| compound | space group | case | functional | remark | result |
|---|---|---|---|---|---|
| C17H16N4 | No. 7 | - | r²SCAN+rVV10 | - | calculated band gap 1.33 eV |
| MgSb4Te7 | No. 164 | - | r²SCAN+rVV10 | - | formation energy per atom -0.27 eV/atom |
| I4/mmm WSi2(101) on Fd-3m La2Zr2O7(110) | - | - | r²SCAN+rVV10 | this method failed a lab check: work of separation | work of separation per unit area 0.929 J m-2 |
| film of crystalline MoWC2 on amorphous ZrO2, with 7 O/nm² at the interface | - | - | r²SCAN | a learned potential made the glass | Φm of the separated electrode 5.750 eV |
| intermetallic Sr2PdSn2 | No. 12 | - | r²SCAN | - | bulk modulus B 48 GPa |
| Sr2Ca2CoFe3O12 | No. 6 | - | r²SCAN+U | - | N_4d(EF) of Sr in states/(eV·Sr atom) 0.003; N_3d(EF) of Ca in states/(eV·Ca atom) 0.005; N_3d(EF) of Co in states/(eV·Co atom) 0.15; N_3d(EF) of Fe in states/(eV·Fe atom) 0.13; N_2p(EF) of O in states/(eV·O atom) 0.16 |
| cesium calcium magnesium fluoride Cs4CaMg3F12 | No. 166 | n-type conduction | r²SCAN+SOC | - | S (900 K, doping 1e+18 cm⁻³) -536 uV/K; S (900 K, doping 1e+19 cm⁻³) -340 uV/K; S (900 K, doping 1e+20 cm⁻³) -157 uV/K |
| Pm-3m PdCu3(111) on top of Fd-3m C(111), lattice match 4 | - | - | r²SCAN+rVV10 with HSE06 band edges | this method failed a lab check: a barrier's change between two metals on one substrate | electron injection barrier 4.22 eV; hole injection barrier 1.09 eV |
| BiGaGe10O24 | Cmm2 | - | r²SCAN | - | net magnetic moment μ 0.00 Bohr magnetons per atom |
| langasite-type Ba3Zn3(TeO6)(PO4)2 | - | n-type conduction | HSE06+SOC | - | (PF/τ)_max (300 K) 2.9 ×10¹⁰ W/(m K² s); (PF/τ)_max (600 K) 7.7 ×10¹⁰ W/(m K² s); (PF/τ)_max (900 K) 13 ×10¹⁰ W/(m K² s) |
| AgCu2NiCl6 | R-3 | - | HSE06 | - | largest sphere-integrated Ni moment magnitude 1.69 μ_B; largest sphere-integrated Cu moment magnitude 0.34 μ_B |
| GaGeF5 | No. 71 | - | r²SCAN | - | hole eff. mass (a direction) 0.96 m_e; hole effective mass along c 2.1 m_e; b-axis hole effective mass 8.7 m_e |